[r²SCAN] Zr5FeZn4 [P4/mmm]: unit cell volume (10 atoms) = 180.2 Å³
[r²SCAN] Ta5W3 [P4/mmm]: cell volume V (Z = 1) = 137.5 Å³
[r²SCAN] FeCoScGe2 [F222] (remark: doubtful: a missing or small moment may come from starting with too little spin, or none): unit cell volume (Z = 4) = 293.3 Å³
[r²SCAN] AgCoSb2 [P-3m1]: cell volume V (4 atoms) = 80.31 Å³
[PBEsol] Mn3BeTe4 [P-4m2] (remark: not the ground state): conventional cell volume = 224.4 Å³, number of formula units Z = 1, volume per atom = 28.06 Å³
[r2SCAN+rVV10] ZnCd4O5 [I4/m]: volume of the conventional unit cell = 245.0 Å³, number of formula units Z = 2, volume per atom = 12.25 Å³
[EAM (force field)] PtAg [R-3m]: unit cell volume (hexagonal axes) = 188.5 Å³, number of atoms in the cell = 12, volume per atom = 15.71 Å³
[r2SCAN+rVV10] NiTeF2 [P2/c]: cell volume = 140.9 Å³, number of atoms in the cell = 8
[r²SCAN] HfMg7Pr24 [P4/mmm]: unit cell volume (Z = 1) = 1041 Å³
[HSE06] Rh4V3Ta [I4/mmm]: conventional cell volume (16 atoms) = 221.2 Å³, volume per atom = 13.83 Å³
[PBEsol] Ag3Pd4Ta2 [C2/m]: unit cell volume = 279.8 Å³, number of formula units Z = 2, volume per atom = 15.54 Å³
[PBEsol] YCu3P2 [P-3m1]: unit cell volume (Z = 1) = 86.59 Å³, volume per atom = 14.43 Å³
[PBE] L12 Pt3Mn [Pm-3m]: unit cell volume (Z = 1) = 60.53 Å³
[r²SCAN] Cu2Al2TeS3 [C2]: cell volume V = 325.8 Å³, number of atoms in the cell = 16
[PBEsol] Pt5PdNb2 [C222]: conventional cell volume = 245.0 Å³, number of atoms in the cell = 16, volume per atom = 15.31 Å³
[r²SCAN] MnLi2F4 [P1]: cell volume (28 atoms) = 301.8 Å³, volume per atom = 10.78 Å³